Crystal & Space group & Case & Method & Remark & Result \\
\hline
Co5RuAl6 & Cmmm, no. 65 & - & r2SCAN meta-GGA & - & maximum spin moment within an atomic sphere 0.48 Bohr magnetons \\
NpVF6 & Fm-3m, no. 225 & - & r2SCAN+U & - & average volume per atom 19.1 Å³ per atom \\
Ba3SiS5 & I4/mcm & - & r2SCAN+rVV10 & - & vibrational free energy F_vib at T = 50 K 35 meV atom⁻¹; vibrational free energy F_vib at T = 100 K 30 meV atom⁻¹; vibrational free energy F_vib at T = 200 K 9 meV atom⁻¹; vibrational free energy F_vib at T = 298 K -22 meV atom⁻¹; vibrational free energy F_vib at T = 600 K -160 meV atom⁻¹; vibrational free energy F_vib at T = 1000 K -401 meV atom⁻¹ \\
EuIr2Ga8 & Pbam, no. 55 & - & r2SCAN meta-GGA & - & mean atoms-in-molecules (AIM) charge on Eu 1.27 e; mean atoms-in-molecules (AIM) charge on Ir -1.41 e; mean atoms-in-molecules (AIM) charge on Ga 0.19 e \\
V6WMo2 & Fmmm, no. 69 & - & r2SCAN meta-GGA & - & E_form -0.06 eV atom⁻¹ \\
EuH2 & Pnma & - & r2SCAN meta-GGA & - & maximum phonon frequency 1125 cm^-1; highest zone-centre LO frequency 1125 cm^-1; first moment of the normalized phonon density of states 583 cm^-1; Debye temperature θD from the average phonon frequency 1118 K; width of the widest forbidden frequency range between phonon bands 470 cm^-1; ZPVE 108.4 meV atom⁻¹ \\
La2NiTiO6 & R-3 & (11-20) surface, 8.3 Å film & r2SCAN meta-GGA & not the ground state & magnetic moment per atom 0.20 μ_B/atom \\
HfZrO4 (HZO) & Pc, no. 7 & Al–Ga defect pair (Al_Zr–Ga_Hf), atomically ordered alloy & r2SCAN meta-GGA & some electrons of Al_Zr–Ga_Hf(-4) may be the host's own; the host may rearrange around Al_Zr–Ga_Hf(-4) & metastable (−3/−4) transition level above the valence band 4.52 eV \\
Na4AgF5 & Immm, no. 71 & H at an interstitial site (H_i) & r2SCAN with HSE06 band edges & - & zero-phonon line for hole capture in charge state -1 2.11 eV \\
K2PaU3O12 & R-3m & - & HSE06 hybrid DFT & - & largest sphere-integrated U moment magnitude 0.45 Bohr magnetons \\
Ca4Al2Si2O11 & C2 & Li on Ca's site, site 2a at 0 0 0 & r2SCAN with HSE06 band edges & further charges may be stable & zero-phonon energy for electron capture at a centre of charge 0 5.16 eV; relaxation energy for electron capture in charge state 0 1.23 eV; ⟨ħω⟩ (e⁻ capture, initial q = 0) 70 meV; Huang–Rhys factor (lower bound) for electron capture in the 0 charge state 17.7; classical barrier height Eb for radiationless electron capture at defect charge 0 3.12 eV; luminescence band maximum for radiative capture of an electron by the defect with charge 0 3.92 eV \\
BaFeF4 & Cmc21, no. 36 & - & PBEsol+U & - & C44 19.5 GPa; C55 27.7 GPa; C66 24.4 GPa \\
SrP & P-62m & holes & r2SCAN with spin–orbit coupling & The undoped crystal's own electrons and holes change the coefficient by 10 μV/K or more up to 10¹⁹ per cm³ at 900 K, and the second set's often at heavier doping and lower temperature too. Those values hang on the gap, and on giving electrons and holes the same relaxation time. r2SCAN usually makes a gap too narrow. HSE06 gives these bands a gap of 1.12 eV & Seebeck coefficient α for a doping density of 1e+18/cm³ at 600 K 586 μV/K; Seebeck coefficient α for a doping density of 1e+19/cm³ at 600 K 393 μV/K; Seebeck coefficient α for a doping density of 1e+20/cm³ at 600 K 206 μV/K; Seebeck coefficient α for a doping density of 1e+21/cm³ at 600 K 66 μV/K \\
Sr3Co2TaO9 & C2, no. 5 & - & r2SCAN+U & - & average volume per atom 12.1 Å³ per atom \\
Ir2NiGa & P4/mmm, no. 123 & - & r2SCAN meta-GGA & - & closest Ir–Ga contact distance 2.57 Å; closest Ir–Ni contact distance 2.57 Å \\
Sc4Pt3Ag & R-3m, no. 166 & - & r2SCAN meta-GGA & - & modulus of rigidity (G) 36.2 GPa; tensile modulus 99.6 GPa; Poisson's coefficient ν 0.38; crystal density 9.98 g cm⁻³; bulk modulus of elasticity 133 GPa; universal elastic anisotropy (AU) 0.53 \\